Simulation summary

When CoTaTi (Fmmm) (biaxial ε$_{∥}$ = +3%, (010) plane) is calculated with DFT (PBEsol), the calculated band gap is 0.0 eV.
When tetragonal perovskite barium lead oxide is calculated with r2SCAN meta-GGA, the hole mass (in the ab plane) is 1.3 m_e and the hole mass (along c) is 0.45 m_e.
We ran HSE06 hybrid DFT on cubic AlAs (110) with a tetragonal InGaAs$_{2}$ (112) [zincblende (110)] overlayer (remark: not checked against measurements) and found that its valence offset (film less substrate) is 0.66 eV and its conduction offset (film less substrate) is -0.73 eV.
When AlPdScZn (F$\bar{4}$3m) is calculated with r2SCAN meta-GGA, the electrons per atom (filled shells, Al 3p) is 2.9 and the band centre from the Fermi level (filled shells, Al 3p) is -3.01 eV.
We ran r2SCAN meta-GGA on O$_{6}$PbRh$_{2}$Tl$_{2}$ (C2/m) and found that its energy above hull is 53 meV/atom, its cohesive energy is 4.08 eV/atom, its density is 8.95 g/cm³ and its formation energy with spin-orbit coupling is -0.852 eV/atom.
When La3IrAu2 (C2/m) is calculated with r2SCAN meta-GGA, the reflectance (450 nm) is 30 %, the reflectance (550 nm) is 74 %, the reflectance (633 nm) is 76 % and the reflectance (650 nm) is 75 %.
We ran r2SCAN meta-GGA on Ca7Al13 (P-3m1) and found that its states at the Fermi level per eV per atom of its element (Ca 3d) is 0.43 and its states at the Fermi level per eV per atom of its element (Al 3p) is 0.34.
We ran DFT (PBEsol) on Co$_{5}$Fe$_{3}$Pt (Imm2) and found that its magnetic moment is 1.8 μB/atom.
We ran r2SCAN+rVV10 on a-(HfO$_{2}$)$_{0.649}$(Sc$_{2}$O$_{3}$)$_{0.155}$(Al$_{2}$O$_{3}$)$_{0.128}$(La$_{2}$O$_{3}$)$_{0.068}$ (remark: a learned potential made the glass; this method failed its lab check; its conductivities tend to be low) and found that its Allen-Feldman thermal conductivity at 300 K is 0.845 W/(m K) and its thermal diffusivity at 300 K is 0.344 mm²/s.
We ran r2SCAN meta-GGA on HfN$_{4}$NbZr$_{2}$ (P2/m) and found that its plasma frequency is 7.06 eV, its rms Fermi velocity is 7.79 ×10⁵ m/s, its resistivity times mean free path is 8.06 ×10⁻¹⁶ Ω m², its lowest plasma frequency is 6.02 eV, its highest plasma frequency is 7.95 eV and its resistivity times mean free path along best axis is 6.63 ×10⁻¹⁶ Ω m².
When Bi$_{2}$NiO$_{6}$ (P4$_{2}$/mnm) (temperature: 300 K) is calculated with r2SCAN+U, the lattice thermal conductivity within one 100 nm grain (a) is 7.0 W/(m K), the lattice thermal conductivity within one 100 nm grain (b) is 7.0 W/(m K) and the lattice thermal conductivity within one 100 nm grain (c) is 6.1 W/(m K).
When $\mathrm{H_{i}}$ in dibarium germanate (P2$_{1}$/c) is calculated with HSE06 hybrid DFT, the transition level above valence band (+1/-1) is 4.14 eV and the transition level below conduction band (+1/-1) is 1.69 eV.
When C$_{9}$H$_{13}$NO$_{4}$ (Cc) is calculated with r2SCAN + spin-orbit coupling, the valence spin splitting is 0.00 meV and the conduction spin splitting is 0.00 meV.
We ran r2SCAN+rVV10 on C7H7Cl5Ru (P-1) and found that its electron effective mass is 14.00 m_e.
When Na2AgSb (Cmcm) is calculated with HSE06 + spin-orbit coupling, the undoped conductivity over relaxation time (600 K) is 0.00030 ×10¹⁸ per Ω m s and the undoped conductivity over relaxation time (900 K) is 0.017 ×10¹⁸ per Ω m s.
When Mo$_{3}$Sb$_{5}$Te$_{2}$ (I4/mmm) (temperature: 600, bands: hse06, carriers: holes, doping: 19) is calculated with strained cells' levels (r2SCAN, without spin-orbit coupling), the holes' deformation potential is 0.6 eV.